monoclinic Li2MnO3 by r²SCAN+U → mean on site force constant (Li) 62 N/m, mean on site force constant (Mn) 491 N/m, mean on site force constant (O) 225 N/m
orthorhombic SrNbO3 by DFT (r2SCAN) → mean on site force constant (Sr) 72 N/m, mean on site force constant (Nb) 417 N/m, mean on site force constant (O) 176 N/m
ScMn6Ge6 (scandium manganese germanide) (P6/mmm, #191) by DFT (r2SCAN) → mean on site force constant (Sc) 113 N/m, mean on site force constant (Mn) 190 N/m, mean on site force constant (Ge) 138 N/m
SrMn2(PO4)2 (R-3, #148) by r²SCAN+U → mean on site force constant (Sr) 57 N/m, mean on site force constant (Mn) 144 N/m, mean on site force constant (P) 993 N/m, mean on site force constant (O) 318 N/m